Simulation summary

RuB₂ (110)/Ba₂SnO₄ (001) junction
functional: r2SCAN+rVV10
remark: this method failed a lab check: work of separation
work of separation: 1.10 J/m²

Si (100)/Ca₂GeO₄ (010) junction, coincidence cell 2
functional: r2SCAN+rVV10
work of separation: 1.82 J/m²
shortest distance across: 1.67 Å
interface dipole: 2.23 eV